At the Boltzmann equation in r2SCAN+U level, La2Cu2O5 in C2/c, No. 15 (temperature: 300) shows a mean phonon Γ/ω (r2SCAN+U, 300 K) of 4.9 % and a wave-like tunneling fraction of the lattice thermal conductivity at 300 K from the Boltzmann transport equation with r2SCAN+U of 40.74 %.